Simulation summary

amorphous Zn57Sn29Mg14 oxide / r²SCAN with HSE06's shift (remark: a learned potential made the glass) / n (λ = 633 nm): 2.020
amorphous 60.5ZnO·23.5In₂O₃·16GeO₂ / r²SCAN with HSE06's shift (remark: a learned potential made the glass) / n (λ = 633 nm): 2.063
a-Si₇₉H₂₁ (2.302 g/cc) / r²SCAN with HSE06's shift (remark: a learned potential made the glass; this method failed a lab check: refractive index) / n (λ = 633 nm): 4.031
amorphous 44.2SnO₂·39.5ZnO·16.3Ga₂O₃ / r²SCAN with HSE06's shift (remark: a learned potential made the glass) / n (λ = 633 nm): 2.030
amorphous Zn46In38Hf16 oxide / r²SCAN with HSE06's shift (remark: a learned potential made the glass) / n (λ = 633 nm): 2.086
amorphous 57ZnO·43SnO₂ / r²SCAN with HSE06's shift (remark: a learned potential made the glass) / n (λ = 633 nm): 2.074
amorphous 80.2ZnO·19.8Ga₂O₃ / r²SCAN with HSE06's shift (remark: a learned potential made the glass) / n (λ = 633 nm): 1.992
amorphous 21.2In₂O₃·40SnO₂·38.8ZnO / r²SCAN with HSE06's shift (remark: a learned potential made the glass) / n (λ = 633 nm): 2.102
amorphous Sn51In49 oxide / r²SCAN with HSE06's shift (remark: a learned potential made the glass) / n (λ = 633 nm): 2.105
amorphous 74.2ZnO·25.8In₂O₃ / r²SCAN with HSE06's shift (remark: a learned potential made the glass) / n (λ = 633 nm): 2.157
a-Si₅₅C₁₂N₂₈H₅ (2.424 g/cc) / r²SCAN with HSE06's shift (remark: a learned potential made the glass; this method failed a lab check: refractive index) / n (λ = 633 nm): 2.836
amorphous In59Ga24Al17 oxide / r²SCAN with HSE06's shift (remark: a learned potential made the glass) / n (λ = 633 nm): 1.991
amorphous 68.1In₂O₃·31.9ZnO / r²SCAN with HSE06's shift (remark: a learned potential made the glass) / n (λ = 633 nm): 2.166
a-Si₇₄N₂₆ (2.535 g/cc) / r²SCAN with HSE06's shift (remark: a learned potential made the glass; this method failed a lab check: refractive index) / n (λ = 633 nm): 3.611